Computed values

CaSn(AsO4)2 (space group C2/m), hole transport | HSE06 + SOC | thermopower at 300 K for a doping level of 1e+18 cm⁻³ 677 μV K⁻¹ | thermopower at 300 K for a doping level of 1e+19 cm⁻³ 480 μV K⁻¹ | thermopower at 300 K for a doping level of 1e+20 cm⁻³ 286 μV K⁻¹ | thermopower at 300 K for a doping level of 1e+21 cm⁻³ 113 μV K⁻¹
Mg2V2O7 (space group C2/c), holes | r2SCAN + SOC (remark: The holes are so heavy that they may hop rather than move in bands, which the calculation assumes) | thermopower at 300 K for a doping level of 1e+18 cm⁻³ 734 μV K⁻¹ | thermopower at 300 K for a doping level of 1e+19 cm⁻³ 536 μV K⁻¹ | thermopower at 300 K for a doping level of 1e+20 cm⁻³ 340 μV K⁻¹ | thermopower at 300 K for a doping level of 1e+21 cm⁻³ 160 μV K⁻¹
Ge2S3 (space group Pnma), holes | r2SCAN + SOC (remark: The undoped crystal's own electrons and holes change the coefficient by 10 μV/K or more up to 10¹⁹ per cm³ at 600 K and up to 10¹⁹ at 900 K, and the second set's often at heavier doping and lower temperature too. Those values, of which some even have their sign reversed, hang on the gap, and on giving electrons and holes the same relaxation time. r2SCAN usually makes a gap too narrow. HSE06 gives these bands a gap of 0.99 eV) | thermopower at 300 K for a doping level of 1e+18 cm⁻³ 511 μV K⁻¹ | thermopower at 300 K for a doping level of 1e+19 cm⁻³ 315 μV K⁻¹ | thermopower at 300 K for a doping level of 1e+20 cm⁻³ 136 μV K⁻¹ | thermopower at 300 K for a doping level of 1e+21 cm⁻³ 37 μV K⁻¹
magnesium monosulfide (MgS) (space group R3m), n-type conduction | r2SCAN + SOC | thermopower at 300 K for a doping level of 1e+18 cm⁻³ -330 μV K⁻¹ | thermopower at 300 K for a doping level of 1e+19 cm⁻³ -149 μV K⁻¹ | thermopower at 300 K for a doping level of 1e+20 cm⁻³ -40 μV K⁻¹
NASICON-type calcium zirconium phosphate, n-type conduction | HSE06 + SOC (remark: The electrons are so heavy that they may hop rather than move in bands, which the calculation assumes) | thermopower at 300 K for a doping level of 1e+18 cm⁻³ -743 μV K⁻¹ | thermopower at 300 K for a doping level of 1e+19 cm⁻³ -544 μV K⁻¹ | thermopower at 300 K for a doping level of 1e+20 cm⁻³ -345 μV K⁻¹ | thermopower at 300 K for a doping level of 1e+21 cm⁻³ -133 μV K⁻¹
MgZn3O4 (space group Cm), holes | r2SCAN + SOC | thermopower at 300 K for a doping level of 1e+18 cm⁻³ 641 μV K⁻¹ | thermopower at 300 K for a doping level of 1e+19 cm⁻³ 444 μV K⁻¹ | thermopower at 300 K for a doping level of 1e+20 cm⁻³ 259 μV K⁻¹ | thermopower at 300 K for a doping level of 1e+21 cm⁻³ 116 μV K⁻¹
CdZn3Se4 (space group P-43m), hole transport | r2SCAN + SOC | thermopower at 300 K for a doping level of 1e+18 cm⁻³ 513 μV K⁻¹ | thermopower at 300 K for a doping level of 1e+19 cm⁻³ 318 μV K⁻¹ | thermopower at 300 K for a doping level of 1e+20 cm⁻³ 142 μV K⁻¹ | thermopower at 300 K for a doping level of 1e+21 cm⁻³ 48 μV K⁻¹
pilsenite (Bi4Te3), n-type conduction | r2SCAN + SOC (remark: The undoped crystal's own electrons and holes change the coefficient by 10 μV/K or more up to 10¹⁹ per cm³ at 300 K, up to 10²⁰ at 600 K and up to 10²⁰ at 900 K, and the second set's often at heavier doping and lower temperature too. Those values hang on the overlap, and on giving electrons and holes the same relaxation time. r2SCAN can close a real gap) | thermopower at 300 K for a doping level of 1e+18 cm⁻³ -93 μV K⁻¹ | thermopower at 300 K for a doping level of 1e+20 cm⁻³ -94 μV K⁻¹ | thermopower at 300 K for a doping level of 1e+21 cm⁻³ -34 μV K⁻¹
melilite-type Ca2ZnGe2O7, hole transport | r2SCAN + SOC | thermopower at 300 K for a doping level of 1e+18 cm⁻³ 735 μV K⁻¹ | thermopower at 300 K for a doping level of 1e+19 cm⁻³ 536 μV K⁻¹ | thermopower at 300 K for a doping level of 1e+20 cm⁻³ 339 μV K⁻¹ | thermopower at 300 K for a doping level of 1e+21 cm⁻³ 147 μV K⁻¹
YScTeO6 (space group P-31c), n-type conduction | r2SCAN + SOC | thermopower at 300 K for a doping level of 1e+18 cm⁻³ -655 μV K⁻¹ | thermopower at 300 K for a doping level of 1e+19 cm⁻³ -457 μV K⁻¹ | thermopower at 300 K for a doping level of 1e+20 cm⁻³ -263 μV K⁻¹ | thermopower at 300 K for a doping level of 1e+21 cm⁻³ -100 μV K⁻¹
In4AsP3 (space group P-43m), hole transport | r2SCAN + SOC (remark: The undoped crystal's own electrons and holes change the coefficient by 10 μV/K or more up to 10¹⁸ per cm³ at 900 K, and the second set's often at heavier doping and lower temperature too. Those values hang on the gap, and on giving electrons and holes the same relaxation time. r2SCAN usually makes a gap too narrow. HSE06 gives these bands a gap of 1.10 eV) | thermopower at 300 K for a doping level of 1e+18 cm⁻³ 482 μV K⁻¹ | thermopower at 300 K for a doping level of 1e+19 cm⁻³ 289 μV K⁻¹ | thermopower at 300 K for a doping level of 1e+20 cm⁻³ 134 μV K⁻¹ | thermopower at 300 K for a doping level of 1e+21 cm⁻³ 45 μV K⁻¹
Ca2ZnO3 (space group Immm), hole transport | HSE06 + SOC | thermopower at 300 K for a doping level of 1e+18 cm⁻³ 774 μV K⁻¹ | thermopower at 300 K for a doping level of 1e+19 cm⁻³ 576 μV K⁻¹ | thermopower at 300 K for a doping level of 1e+20 cm⁻³ 378 μV K⁻¹ | thermopower at 300 K for a doping level of 1e+21 cm⁻³ 187 μV K⁻¹
InGa2AlO6 (space group C2/c), hole transport | r2SCAN + SOC | thermopower at 300 K for a doping level of 1e+18 cm⁻³ 702 μV K⁻¹ | thermopower at 300 K for a doping level of 1e+19 cm⁻³ 504 μV K⁻¹ | thermopower at 300 K for a doping level of 1e+20 cm⁻³ 306 μV K⁻¹ | thermopower at 300 K for a doping level of 1e+21 cm⁻³ 118 μV K⁻¹
CsICl2 (space group R-3m), holes | HSE06 + SOC | thermopower at 300 K for a doping level of 1e+18 cm⁻³ 675 μV K⁻¹ | thermopower at 300 K for a doping level of 1e+19 cm⁻³ 478 μV K⁻¹ | thermopower at 300 K for a doping level of 1e+20 cm⁻³ 288 μV K⁻¹ | thermopower at 300 K for a doping level of 1e+21 cm⁻³ 122 μV K⁻¹
K4ZnAs2 (space group R-3m), hole transport | HSE06 + SOC | thermopower at 300 K for a doping level of 1e+18 cm⁻³ 764 μV K⁻¹ | thermopower at 300 K for a doping level of 1e+19 cm⁻³ 566 μV K⁻¹ | thermopower at 300 K for a doping level of 1e+20 cm⁻³ 368 μV K⁻¹ | thermopower at 300 K for a doping level of 1e+21 cm⁻³ 171 μV K⁻¹
Zn4Se3S (space group P-43m), n-type conduction | HSE06 + SOC | thermopower at 300 K for a doping level of 1e+18 cm⁻³ -254 μV K⁻¹ | thermopower at 300 K for a doping level of 1e+19 cm⁻³ -94 μV K⁻¹ | thermopower at 300 K for a doping level of 1e+20 cm⁻³ -24 μV K⁻¹
PtP2O6F2 (space group P-3), n-type conduction | HSE06 + SOC (remark: The electrons are so heavy that they may hop rather than move in bands, which the calculation assumes) | thermopower at 300 K for a doping level of 1e+18 cm⁻³ -833 μV K⁻¹ | thermopower at 300 K for a doping level of 1e+19 cm⁻³ -635 μV K⁻¹ | thermopower at 300 K for a doping level of 1e+20 cm⁻³ -436 μV K⁻¹ | thermopower at 300 K for a doping level of 1e+21 cm⁻³ -238 μV K⁻¹
silver bismuth sulphide (AgBiS2) (space group R-3m), n-type conduction | HSE06 + SOC | thermopower at 300 K for a doping level of 1e+18 cm⁻³ -449 μV K⁻¹ | thermopower at 300 K for a doping level of 1e+19 cm⁻³ -259 μV K⁻¹ | thermopower at 300 K for a doping level of 1e+20 cm⁻³ -89 μV K⁻¹ | thermopower at 300 K for a doping level of 1e+21 cm⁻³ -31 μV K⁻¹
antifluorite Rb2S (space group Fm-3m), holes | HSE06 + SOC | thermopower at 300 K for a doping level of 1e+18 cm⁻³ 814 μV K⁻¹ | thermopower at 300 K for a doping level of 1e+19 cm⁻³ 616 μV K⁻¹ | thermopower at 300 K for a doping level of 1e+20 cm⁻³ 418 μV K⁻¹ | thermopower at 300 K for a doping level of 1e+21 cm⁻³ 220 μV K⁻¹
Nb2Co2GaSb (space group I-42d), n-type conduction | r2SCAN + SOC (remark: The undoped crystal's own electrons and holes change the coefficient by 10 μV/K or more up to 10¹⁹ per cm³ at 900 K, and the second set's often at heavier doping and lower temperature too. Those values hang on the gap, and on giving electrons and holes the same relaxation time. HSE06 gives these bands a gap of 1.22 eV) | thermopower at 300 K for a doping level of 1e+18 cm⁻³ -527 μV K⁻¹ | thermopower at 300 K for a doping level of 1e+19 cm⁻³ -337 μV K⁻¹ | thermopower at 300 K for a doping level of 1e+20 cm⁻³ -190 μV K⁻¹ | thermopower at 300 K for a doping level of 1e+21 cm⁻³ -96 μV K⁻¹
Ba3Mg2Sb4 (space group C2/m), n-type conduction | HSE06 + SOC | thermopower at 300 K for a doping level of 1e+18 cm⁻³ -20 μV K⁻¹ | thermopower at 300 K for a doping level of 1e+19 cm⁻³ -37 μV K⁻¹ | thermopower at 300 K for a doping level of 1e+20 cm⁻³ -81 μV K⁻¹
IrBiAs (space group P21/c), n-type conduction | HSE06 + SOC | thermopower at 300 K for a doping level of 1e+18 cm⁻³ -429 μV K⁻¹ | thermopower at 300 K for a doping level of 1e+19 cm⁻³ -235 μV K⁻¹ | thermopower at 300 K for a doping level of 1e+20 cm⁻³ -76 μV K⁻¹ | thermopower at 300 K for a doping level of 1e+21 cm⁻³ -36 μV K⁻¹
Cs2PaF7 (space group C2/c), hole transport | r2SCAN + SOC (remark: The holes are so heavy that they may hop rather than move in bands, which the calculation assumes) | thermopower at 300 K for a doping level of 1e+18 cm⁻³ 752 μV K⁻¹ | thermopower at 300 K for a doping level of 1e+19 cm⁻³ 553 μV K⁻¹ | thermopower at 300 K for a doping level of 1e+20 cm⁻³ 354 μV K⁻¹ | thermopower at 300 K for a doping level of 1e+21 cm⁻³ 152 μV K⁻¹
Cu2WS4 (space group P-42m), electrons | HSE06 + SOC | thermopower at 300 K for a doping level of 1e+18 cm⁻³ -570 μV K⁻¹ | thermopower at 300 K for a doping level of 1e+19 cm⁻³ -372 μV K⁻¹ | thermopower at 300 K for a doping level of 1e+20 cm⁻³ -183 μV K⁻¹ | thermopower at 300 K for a doping level of 1e+21 cm⁻³ -59 μV K⁻¹
Al2SiS (space group I-42d), n-type conduction | r2SCAN + SOC | thermopower at 300 K for a doping level of 1e+18 cm⁻³ -424 μV K⁻¹ | thermopower at 300 K for a doping level of 1e+19 cm⁻³ -234 μV K⁻¹ | thermopower at 300 K for a doping level of 1e+20 cm⁻³ -88 μV K⁻¹ | thermopower at 300 K for a doping level of 1e+21 cm⁻³ -28 μV K⁻¹
BeO (space group P42/mnm), holes | r2SCAN + SOC | thermopower at 300 K for a doping level of 1e+18 cm⁻³ 644 μV K⁻¹ | thermopower at 300 K for a doping level of 1e+19 cm⁻³ 446 μV K⁻¹ | thermopower at 300 K for a doping level of 1e+20 cm⁻³ 253 μV K⁻¹ | thermopower at 300 K for a doping level of 1e+21 cm⁻³ 101 μV K⁻¹
NaBaPdH3 (space group P63/mmc), electrons | HSE06 + SOC | thermopower at 300 K for a doping level of 1e+18 cm⁻³ -590 μV K⁻¹ | thermopower at 300 K for a doping level of 1e+19 cm⁻³ -393 μV K⁻¹ | thermopower at 300 K for a doping level of 1e+20 cm⁻³ -206 μV K⁻¹ | thermopower at 300 K for a doping level of 1e+21 cm⁻³ -82 μV K⁻¹
hexagonal Ge2Sb2Te5 (space group P-3m1), holes | r2SCAN + SOC (remark: The undoped crystal's own electrons and holes change the coefficient by 10 μV/K or more up to 10¹⁹ per cm³ at 300 K, up to 10²⁰ at 600 K and up to 10²⁰ at 900 K, and the second set's often at heavier doping and lower temperature too. Those values, of which some even have their sign reversed, hang on the gap, and on giving electrons and holes the same relaxation time. r2SCAN usually makes a gap too narrow. HSE06 gives these bands a gap of 0.09 eV) | thermopower at 300 K for a doping level of 1e+18 cm⁻³ 74 μV K⁻¹ | thermopower at 300 K for a doping level of 1e+19 cm⁻³ 137 μV K⁻¹ | thermopower at 300 K for a doping level of 1e+20 cm⁻³ 83 μV K⁻¹ | thermopower at 300 K for a doping level of 1e+21 cm⁻³ 10 μV K⁻¹
CaAg2Te2 (space group P-3m1), n-type conduction | HSE06 + SOC | thermopower at 300 K for a doping level of 1e+18 cm⁻³ -254 μV K⁻¹ | thermopower at 300 K for a doping level of 1e+19 cm⁻³ -95 μV K⁻¹ | thermopower at 300 K for a doping level of 1e+20 cm⁻³ -27 μV K⁻¹
bromine(I) chloride (BrCl) (space group Cmcm), n-type conduction | HSE06 + SOC | thermopower at 300 K for a doping level of 1e+18 cm⁻³ -679 μV K⁻¹ | thermopower at 300 K for a doping level of 1e+19 cm⁻³ -481 μV K⁻¹ | thermopower at 300 K for a doping level of 1e+20 cm⁻³ -292 μV K⁻¹ | thermopower at 300 K for a doping level of 1e+21 cm⁻³ -146 μV K⁻¹
Ga7Se10 (space group R32), n-type conduction | r2SCAN + SOC | thermopower at 300 K for a doping level of 1e+18 cm⁻³ -542 μV K⁻¹ | thermopower at 300 K for a doping level of 1e+19 cm⁻³ -359 μV K⁻¹ | thermopower at 300 K for a doping level of 1e+20 cm⁻³ -216 μV K⁻¹ | thermopower at 300 K for a doping level of 1e+21 cm⁻³ -61 μV K⁻¹
lanthanum copper oxysulfide (LaCuOS) (space group P4/nmm), n-type conduction | HSE06 + SOC | thermopower at 300 K for a doping level of 1e+18 cm⁻³ -469 μV K⁻¹ | thermopower at 300 K for a doping level of 1e+19 cm⁻³ -274 μV K⁻¹ | thermopower at 300 K for a doping level of 1e+20 cm⁻³ -104 μV K⁻¹ | thermopower at 300 K for a doping level of 1e+21 cm⁻³ -38 μV K⁻¹